crystal	space group	method	remark	result
SnGe2SiC2	P1, no. 1	MACE-MPA-0 (machine-learned potential)	doubtful: it relaxed to a cell whose proportions differ from the given one's by over 8%	cell volume V 197.2 Å³; number of formula units Z 2
LaSH	P4/nmm, no. 129	PET-OMat-S (machine-learned potential)	-	cell volume V (Z = 2) 107.9 Å³
RaAl2Te4	Cccm, no. 66	r2SCAN	-	cell volume V 1058 Å³; number of atoms in the cell 28
NaAc2OsSe6	Fm-3m, no. 225	LDA	-	cell volume V 958.8 Å³; number of atoms in the cell 40
SrSiN2	I-42d, no. 122	TM	-	cell volume V 209.3 Å³; number of formula units Z 4
Ca2ScAg3	P4/mmm, no. 123	r2SCAN	-	cell volume V (6 atoms) 138.6 Å³; volume per atom 23.10 Å³
anosovite-type Ta3N5	-	PBEsol	-	cell volume V 405.4 Å³; number of atoms in the cell 32
GeC5Si2	Cm, no. 8	PBE	-	cell volume V 153.9 Å³; number of atoms in the cell 16
TaNiAl	Cmmm, no. 65	PBEsol	-	cell volume V (12 atoms) 169.6 Å³
YAgO2	R-3m, no. 166	LDA	-	cell volume V (hexagonal axes) 189.5 Å³; number of atoms in the cell 12; volume per atom 15.79 Å³
Na2Cr6O13	C2/m, no. 12	PBE+U	-	cell volume V (42 atoms) 504.4 Å³
NiIrSb	P4/nmm, no. 129	r2SCAN	-	cell volume V (6 atoms) 92.70 Å³
Zr3GeO8	P-43m, no. 215	HSE06	-	cell volume V 128.7 Å³; number of formula units Z 1
FeMn6Pd	Pmm2, no. 25	PBEsol	-	cell volume V (8 atoms) 86.59 Å³
VN	P6_3/mmc, no. 194	PET-OMat-S (machine-learned potential)	-	cell volume V (8 atoms) 69.18 Å³
NbSi2	Cmcm, no. 63	HSE06	-	cell volume V 178.0 Å³; number of atoms in the cell 12; volume per atom 14.83 Å³